Calculated properties

Ag2TeS3 (Cc) | r2SCAN | elastic stiffness constant C$_{44}$ 11.8 GPa | elastic stiffness constant C$_{55}$ 9.3 GPa | elastic stiffness constant C$_{66}$ 16.1 GPa | elastic stiffness constant C$_{15}$ -2.2 GPa | elastic stiffness constant C$_{25}$ 5.4 GPa | elastic stiffness constant C$_{35}$ 9.4 GPa
orthorhombic MoCrNiRu (#47) | r2SCAN | elastic stiffness constant C$_{11}$ 281 GPa | elastic stiffness constant C$_{12}$ 189 GPa | elastic stiffness constant C$_{13}$ 162 GPa | elastic stiffness constant C$_{22}$ 340 GPa | elastic stiffness constant C$_{23}$ 221 GPa | elastic stiffness constant C$_{33}$ 400 GPa
monoclinic Zn$_2$TeSe (#8) | r2SCAN+rVV10 | elastic stiffness constant C$_{44}$ 33.6 GPa | elastic stiffness constant C$_{55}$ 28.4 GPa | elastic stiffness constant C$_{66}$ 21.0 GPa | elastic stiffness constant C$_{15}$ 3.2 GPa | elastic stiffness constant C$_{25}$ 7.7 GPa | elastic stiffness constant C$_{35}$ -11.7 GPa
Sc8As4S3 (C2/m) | r2SCAN | elastic stiffness constant C$_{11}$ 200 GPa | elastic stiffness constant C$_{12}$ 32.2 GPa | elastic stiffness constant C$_{13}$ 34.2 GPa | elastic stiffness constant C$_{22}$ 195 GPa | elastic stiffness constant C$_{23}$ 35.8 GPa | elastic stiffness constant C$_{33}$ 192 GPa